{"compound": "monoclinic Ca2V2O7", "space_group": "C2/m", "system": "(010)-oriented surface, top layer Ca, then 2 O, from the bulk band edges", "method": "DFT-r2SCAN", "surface ionization energy [eV]": 6.0}
{"compound": "tetragonal Sr2MnMoO6", "space_group": "I4/m", "system": "(001)-oriented surface, top layer MnMoO4, then O, from the bulk band edges", "method": "r²SCAN+U", "surface ionization energy [eV]": 4.9}
{"compound": "orthorhombic La7GdO12", "space_group": "I212121", "system": "(101)-oriented surface, top layer O, then La3O3, from the bulk band edges", "method": "DFT-HSE06", "surface ionization energy [eV]": 5.1}
{"compound": "orthorhombic Ca2ScGaTe5", "space_group": "Cmc21", "system": "(010)-oriented surface, top layer Te, then Te, from the bulk band edges", "method": "DFT-HSE06", "surface ionization energy [eV]": 5.7}
{"compound": "Hf2Pd2InSb", "space_group": "I-42d", "system": "(100) surface, ending in half a plane of Pd over Hf2InSb, from the bulk band edges", "method": "DFT-r2SCAN", "surface ionization energy [eV]": 4.2}
{"compound": "tetragonal LiAgMgI4", "space_group": "I-4", "system": "(001)-oriented surface", "method": "DFT-r2SCAN", "surface ionization energy [eV]": 6.6}
{"compound": "beta-Ca2SiO4", "system": "(010)-oriented surface, top layer a half layer of Ca2O2, then CaO2, Si, 2 O, Si, CaO2 and Ca2O2, from the bulk band edges", "method": "DFT-HSE06", "surface ionization energy [eV]": 5.8}
{"compound": "HfSe2S", "space_group": "P21/m", "system": "(100) surface, ending in Se over S, from the bulk band edges", "method": "DFT-HSE06", "surface ionization energy [eV]": 5.6}
{"compound": "Ba2Si", "space_group": "Pnma", "system": "(001) surface, ending in Ba over Si, from the bulk band edges", "method": "DFT-HSE06", "surface ionization energy [eV]": 1.9}
{"compound": "Ruddlesden-Popper Sr2TiO4", "space_group": "I4/mmm", "system": "(001) surface", "method": "DFT-r2SCAN", "surface ionization energy [eV]": 4.2}
{"compound": "chalcopyrite ZnSnAs2", "system": "(101)-oriented surface, top layer a half layer of As, then Zn, from the bulk band edges", "method": "r²SCAN+rVV10", "surface ionization energy [eV]": 4.8}
{"compound": "triclinic Yb2Te5O13", "space_group": "P-1", "system": "(001)-oriented surface", "method": "r²SCAN+D4", "surface ionization energy [eV]": 5.7}
{"compound": "orthorhombic Y3Si2O8Cl", "space_group": "Pnma", "system": "(110)-oriented surface, top layer 2 O (out of O3Cl), then OCl (out of O3Cl) and O, from the bulk band edges", "method": "DFT-HSE06", "surface ionization energy [eV]": 8.5}
{"compound": "Hg2P2O7·2H2O", "space_group": "P-1", "system": "(110) surface", "method": "r²SCAN+rVV10", "surface ionization energy [eV]": 7.5}
{"compound": "delafossite AgRhO2", "system": "(0001)-oriented surface, top layer Ag, then O, from the bulk band edges", "method": "DFT-r2SCAN", "surface ionization energy [eV]": 5.3}
{"compound": "Y3ScO6", "space_group": "R-3", "system": "(21-34) surface", "method": "DFT-r2SCAN", "surface ionization energy [eV]": 4.8}